compound & symmetry & method & average of the 4 shortest interatomic distances from the N site [Å] \\
\hline
In5AlN4As2 & Cm & PBEsol & 2.187 \\